At the HSE06 level, RaAlSiH in P3m1 shows a cell volume (4 atoms) of 89.01 Å³.
According to r2SCAN+rVV10, Mg2RhH5 in I4mm has a conventional cell volume of 141.9 Å³ and a number of atoms in the cell of 16.
At the r2SCAN level, antifluorite GeMg₂ shows a cell volume (Z = 4) of 258.1 Å³ and a volume per atom of 21.51 Å³.
At the r2SCAN level, Mo₂O₅Tl in C2/m, monoclinic shows a volume of the unit cell (Z = 4) of 429.4 Å³.
At the r2SCAN+rVV10 level, AsCTh₂ in I4̄2d, tetragonal shows a unit-cell volume (Z = 8) of 687.4 Å³.
At the r2SCAN level, Ag₃Ca₄Mg in P4/mmm, tetragonal shows a unit cell volume (Z = 1) of 210.9 Å³.
According to HSE06, Ni2IrO5 in P-1 has a volume of the conventional unit cell (16 atoms) of 156.6 Å³.
At the HSE06 level, CdPb₂S₂Se in Imm2, orthorhombic shows a conventional cell volume (12 atoms) of 305.8 Å³.